First-principles data

* tetragonal GaPt₅P [P4/mmm]: HSE06 with spin–orbit coupling thermoelectric power of the undoped crystal at 300 K with density-of-states scattering -7 μV K⁻¹, thermoelectric power of the undoped crystal at 600 K with density-of-states scattering 0 μV K⁻¹, thermoelectric power of the undoped crystal at 900 K with density-of-states scattering 5 μV K⁻¹
* orthorhombic AlAgAu₂ [Imm2]: DFT (r2SCAN) imaginary part of the interband dielectric function at 3 eV 8.7, imaginary part of the interband dielectric function at 5 eV 4.5
* hexagonal Al₂ScP₆ [P6/mmm]: MACE-MPA-0 (machine-learned potential) (remark: doubtful: it relaxed to a cell whose proportions differ from the given one's by over 8%) lowest Γ-point phonon frequency excluding acoustic modes (imaginary reported as negative) -147.0 cm⁻¹
* rhombohedral Zn₂BiSbO₆ [R3]: DFT (r2SCAN) K_0 114 GPa
* rhombohedral AcCsS₂ [R3̄m]: HSEsol calculated minimum direct band gap 3.608 eV
* orthorhombic Ti₃ON [Imm2], (011) slab: DFT (r2SCAN) surface formation energy 2.11 J/m²
* trigonal In₂Ti₆N [P3̄m1]: TM (remark: doubtful: it includes the strain energy of another functional's geometry) formation energy -0.63 eV per atom
* orthorhombic RuW₂Ti [Immm]: r2SCAN+rVV10 electronic density of states near the Fermi level (within about 0.2 eV) 0.548 states/eV per atom, ⟨v_F⟩ 5.543 10⁵ m/s
* Hf2Zr3Zn3 [Immm]: DFT (r2SCAN) shortest Zr–Zn bond length 2.80 angstrom, shortest Hf–Zn bond length 2.81 angstrom
* Cu2P8Se3Br2 [Pbcm]: r2SCAN+rVV10 formation energy -0.20 eV per atom
* alpha-copper(I) azide: r2SCAN-L calculated bandgap 1.45 eV; vs experiment: band gap 4.17 eV
* tetragonal Al₄Ni₁₂C [P4/mmm]: DFT (r2SCAN) volume magnetization μ_0M 0.13 T, spin polarization P at the Fermi energy -25 %